DFT results

[r2SCAN meta-GGA] monoclinic CaTa4O8 (Cm): incompressibility = 196 GPa
[r2SCAN meta-GGA] rhombohedral Sc4Pt3Ag (R-3m): incompressibility = 133 GPa